Simulation summary

We ran r²SCAN on BeIr2Si (space group No. 225) and found that its bulk modulus K is 296 GPa.

When SnCdTeO6 (space group No. 149) is calculated with r²SCAN, the cell parameter a is 5.284 angstrom, the c is 4.806 angstrom, the crystallographic density Dx is 6.496 g/cm³ and the avg. NN distance rNN is 1.996 angstrom.

When non-crystalline CuPdZrB (atomic ratio Cu:Pd:Zr:B = 59:13:7:21) is calculated with r²SCAN (remark: a learned potential made the glass; this method failed its lab check), the κ_tot(300 K) is 5.47 W m⁻¹ K⁻¹, the κe at room temperature is 4.78 W m⁻¹ K⁻¹ and the phonon thermal conductivity at room temperature is 0.68 W m⁻¹ K⁻¹.

We ran r2SCAN+rVV10 on CuYSrTe3 (space group No. 11) and found that its Vzz at the Cu nucleus is 1.51 ×10²¹ V/m², its electric field gradient asymmetry η at the copper nucleus is 0.02, its absolute value of eQV_zz/h at the copper nucleus is 8.02 MHz and its highest nuclear quadrupole resonance frequency of copper is 4.01 MHz.

We ran r²SCAN on Ir2RhZr (space group No. 123) and found that its volume-normalized absorption cross section of a small nanosphere in water (400–700 nm) is 10 μm²/μm³ and its volume-normalized absorption cross section of a small nanosphere in water (700–1350 nm) is 4.0 μm²/μm³.

When NbZrTe4 (space group No. 12) is calculated with r2SCAN+D3(BJ), the cell parameter a is 15.06 angstrom, the b is 3.817 angstrom and the c is 6.620 angstrom.

When TiHf3N4 (space group No. 166) is calculated with r²SCAN, the elastic shear modulus is 175 GPa and the Young's modulus of elasticity is 434 GPa.

When a Sn3Rh4YSr2(0 0 1) slab (space group No. 115) (Sr termination above Sn) is calculated with r²SCAN, the E_vac − EF is 1.9 eV.